First-principles data

According to r2SCAN, Eu₃P₃N₇ (P2/c) has a formation enthalpy of -1.2 eV/atom. According to r2SCAN, Mg₃Ga₂N₄ (C2/m) has a V/N of 11 Å³ per atom. According to r2SCAN+rVV10, RuAl(110) bonded to MoB₂(10−14) has an ideal work of separation (W_sep) of 3.93 J m⁻², a min(W_sep, 2γ_metal) of 3.93 J m⁻², a contact angle of 63 degrees and an interface spacing of 1.85 Å. At the r2SCAN level, CoRh₆Pt₂ (C2/m) shows a calculated E_g^SOC of 0.00 eV.